Crystal; Symmetry; System; Method; Remark; Result
Mg2RuZn6; C2/m; -; r2SCAN; -; volume 16.1 Å³/atom
CsCuThTe3; Cmcm; -; r2SCAN; -; enthalpy of formation -1.21 eV/atom
ordered Hf0.5Zr0.5O2; Cmmm, orthorhombic; -; PBE0; -; "theoretical direct band gap 6.14 eV; theoretical band gap including spin-orbit coupling 6.14 eV; calculated density 7.29 g/cm3; decomposition energy (negative if stable) 43 meV per atom"
BiGeSbO6; P312; at 300 K; r2SCAN; -; "lattice thermal conductivity along the a axis within a single 100 nm grain 5.2 W m⁻¹ K⁻¹; lattice thermal conductivity κL of an individual 100 nm crystallite along the b axis 5.2 W m⁻¹ K⁻¹; grain-interior phonon thermal conductivity parallel to c at 100 nm grain size 3.6 W m⁻¹ K⁻¹"
Sc3Ga4Si2; P-62m, hexagonal; -; PBEsol; -; "lowest optical-branch frequency at the BZ center (negative for an imaginary mode) 79.87 1/cm; phonon resistivity ρph perpendicular to c at T = 300 K 34.06 micro-ohm cm; phonon resistivity ρph parallel to c at T = 300 K 55.03 micro-ohm cm; electron-phonon coupling strength λ 0.340; electron mean free path at 300 K 5.512 nm"
RbMo3Se3; P63/m, hexagonal; -; HSE06 + spin-orbit coupling; -; "intrinsic Seebeck coefficient along the a axis at 300 K 13 μV/K; intrinsic Seebeck coefficient along the a axis at 600 K 9 μV/K; intrinsic Seebeck coefficient along the a axis at 900 K -61 μV/K; intrinsic c-axis thermopower at 300 K -1 μV/K; intrinsic c-axis thermopower at 600 K -3 μV/K; intrinsic c-axis thermopower at 900 K -4 μV/K"
GaCrF3; P-1, triclinic; -; r2SCAN+U+rVV10; -; me* 0.58 m0
Hf2NiAl8; P4/mmm; (113) surface, ending in 2 Al over HfAl; r2SCAN; -; surface energy γ 1.22 J m⁻²
Bi2Se3; C2/m, monoclinic; n-type carriers; HSE06 + spin-orbit coupling; -; "900 K Seebeck coefficient when doped to 1e+18 carriers per cubic centimeter -227 μV/K; 900 K Seebeck coefficient when doped to 1e+19 carriers per cubic centimeter -305 μV/K; 900 K Seebeck coefficient when doped to 1e+20 carriers per cubic centimeter -154 μV/K"
La2O2Te; I4/mmm; interstitial Te; DD-RSH-CAM; -; "(2+/1+) level relative to the valence band maximum 0.82 eV; (2+/1+) level's depth below the conduction band minimum 2.23 eV; (1+/0) level relative to the valence band maximum 0.85 eV; (1+/0) level's depth below the conduction band minimum 2.20 eV"
Ga2Al3N4P; I-4m2, tetragonal; Si on the N site (SiN) (next to 4 Al), substitution level 1/20; r2SCAN+D3(BJ)-ATM; -; energy of substitution 7.02 eV
Ra3CdGe2O8; P-3m1, trigonal; -; r2SCAN; -; "ΔE_hull 7 meV per atom; cohesive energy Ec 4.93 eV/atom; calculated density 7.55 g/cm3; heat of formation with spin-orbit effects included -2.359 eV/atom"
ordered Si0.125Ge0.875; P-4m2, tetragonal; uniaxial [110] strain of -3%, laterally clamped; PBEsol; without LO-TO splitting; highest-frequency Γ mode without LO–TO splitting 397 1/cm
60.4TiO2·18.3Al2O3·21.3ZrO2 glass; -; -; r2SCAN+rVV10; a learned potential made the glass; mass density (ρ) 4.12 g/cm3
Sc3ZrRh; C2/m, monoclinic; -; r2SCAN; -; "principal EFG component Vzz at the Zr site -4.45 ×10²¹ V/m²; η of the EFG at Zr 0.61; unsigned quadrupole coupling constant (QCC) of Zr 18.9 MHz; highest-frequency Zr NQR line 5.35 MHz; principal EFG component Vzz at the Rh site -4.38 ×10²¹ V/m²; η of the EFG at Rh 0.02"
TaW3Mo2N6; Cm, monoclinic; neutral missing Mo atom (VMo) (site 1 of 2), 36 atoms per supercell; BEEF-vdW; -; mean density of states in a window of roughly ±0.4 eV centred on EF 0.390 states/eV per atom
CsTi2Cl7; P21/m; (10-1) surface, ending in Cl over 2 Cl; r2SCAN+U+rVV10; -; sphere-integrated magnetic moment of the topmost titanium atoms 0.79 Bohr magnetons
Ba3Zn2Sb4; C2/m; -; r2SCAN+rVV10; -; "n(Sb 5p) per atom summed over filled states 4.5; occupied Sb 5p band centre relative to EF -2.34 eV"
PtHI; Ama2; -; r2SCAN+rVV10; -; "me* (DOS) 3.1 m0; conduction-band effective DOS at 300 K 1.4e+20 cm⁻³; energy separation between the two lowest conduction bands 0.19 eV; hole effective mass mp* 0.78 m0; DOS effective mass m*_DOS (holes) 1.5 m0; Nv at 300 K 4.8e+19 cm⁻³"
ordered Ba0.5Ca0.5O; P63/mmc, hexagonal; -; LDA; without LO-TO splitting; highest-frequency Γ mode without LO–TO splitting 510 1/cm
C19H3Cl9N2S2; P-1; -; r2SCAN+rVV10; -; "n(C 2p) per atom summed over filled states 2.5; occupied C 2p band center relative to the valence band maximum -5.55 eV; n(H 1s) per atom summed over filled states 0.6; occupied H 1s band center relative to the valence band maximum -5.15 eV; n(N 2p) per atom summed over filled states 3.3; occupied N 2p band center relative to the valence band maximum -3.92 eV"
Ge3P4; P-43m, cubic; -; HSEsol; -; theoretical band-gap energy 0.72 eV
Cu2TeI5Br; P1; -; vdW-DF2; -; enthalpy of formation -0.46 eV/atom
Sc2(SeO3)2(SeO4); P21/c; -; r2SCAN; -; "u_rms(Sc) along a at 298 K 0.075 Å; r.m.s. amplitude of vibration of scandium parallel to the b axis at 298 K 0.082 Å; u_rms,∥c(Sc, 298 K) 0.098 Å; u_rms(Se) along a at 298 K 0.085 Å; r.m.s. amplitude of vibration of selenium parallel to the b axis at 298 K 0.087 Å; u_rms,∥c(Se, 298 K) 0.094 Å"
Hf3O3N2; Cm; interstitial H, in the growth that favours it most; r2SCAN with HSE06 band edges; further charges may be stable; formation energy with the Fermi level at midgap 1.00 eV
(C2H5N4)(NO3); Cc, monoclinic; -; r2SCAN+rVV10 shifted to the HSE06 gap; -; "static refractive index n(0) 1.65; ion-clamped dielectric constant 2.73; refractive index at a wavelength of 589 nm 1.67; double refraction at long wavelengths 0.185; optical anisotropy Δn (589 nm) 0.195; Abbe number 44"
Au2PdZn; P4/mmm, tetragonal; -; MACE-MPA-0 (machine-learned potential); -; lowest optical-branch frequency at the BZ center (negative for an imaginary mode) 67.59 1/cm
La2Ir4Ga3Ge; P-4m2; -; r2SCAN; -; "⟨V_Bader⟩(La) 20.5 Å^3; ⟨V_Bader⟩(Ir) 23.3 Å^3; ⟨V_Bader⟩(Ga) 13.2 Å^3; ⟨V_Bader⟩(Ge) 15.5 Å^3"
Sc6Mo7; R-3m; -; r2SCAN; -; "orbital-resolved DOS at EF for Sc 3d (eV⁻¹ per Sc atom) 1.14; orbital-resolved DOS at EF for Mo 4d (eV⁻¹ per Mo atom) 0.88"
Mg6PdIn2; P-62m, hexagonal; -; r2SCAN; -; enthalpy of formation -0.28 eV/atom
Zr2BN; I41/amd, tetragonal; (100) surface plane; the study of adsorption in HSE06 (starting from r2SCAN's structures); -; hybrid-DFT (HSE06) adsorption energy for *H -0.88 eV
InSb; Cmcm, orthorhombic; -; HSE12s; -; mean density of states in a window of roughly ±0.4 eV centred on EF 0.323 states/eV per atom